Within r2SCAN+SOC, Ni5CuZn2 (Pbam, no. 55) is found to have a spin magnetisation of 0.28 T.

Rh3PdPt4 (I4/mmm) was studied in r2SCAN+SOC, where its spin magnetisation equals 0.44 T.

Ni6RhGe (C2/m, no. 12) was studied in r2SCAN+SOC, where its spin magnetisation equals 0.48 T.

V6MoFe5 (Immm, no. 71) was studied in r2SCAN+SOC, where its spin magnetisation equals 0.26 T.